{"compound": "CuGeP2", "space_group": "I-42d, tetragonal", "method": "HSE12", "theoretical band gap [eV]": 0.00}
{"compound": "BeCaN4Zr2", "space_group": "Cmcm, orthorhombic", "method": "r²SCAN", "avg. Bader charge (Ca) [e]": 1.52, "avg. Bader charge (Be) [e]": 1.70, "avg. Bader charge (Zr) [e]": 2.34, "avg. Bader charge (N) [e]": -1.97}
{"compound": "GaLuO3", "space_group": "P63cm, hexagonal", "method": "derived from a search for surface states (r2SCAN)", "fraction of the bulk semilocal band gap retained at the surface [%]": 96}
{"compound": "Cl3Li2Na", "space_group": "I4/mmm, tetragonal", "method": "r²SCAN", "hole effective mass mh* in the (001) plane [m0]": 2.3, "hole mass parallel to the c-axis [m0]": 2.7}
{"compound": "B4Os4Pr(001)", "space_group": "P42/n, tetragonal", "system": "top layer Os2B2, then Pr", "method": "r²SCAN", "direction-averaged surface stress (tensile positive) [N/m]": 2.8}
{"compound": "As2BaIrMn", "space_group": "I-4m2, tetragonal", "method": "r²SCAN", "single-crystal elastic constant C11 [GPa]": 127, "single-crystal elastic constant C12 [GPa]": 34.7, "single-crystal elastic constant C13 [GPa]": 59.5, "single-crystal elastic constant C33 [GPa]": 96.9, "single-crystal elastic constant C44 [GPa]": 36.5, "single-crystal elastic constant C66 [GPa]": 37.7}
{"compound": "CrGaNb6", "space_group": "Pm-3, cubic", "method": "r²SCAN", "log-log slope of magnetic moment versus volume": 2.24, "bulk modulus under hydrostatic loading [GPa]": 167}
{"compound": "As2Fr3O8Y", "space_group": "P-3m1, trigonal", "method": "r²SCAN", "V/N [Å³/atom]": 19.7}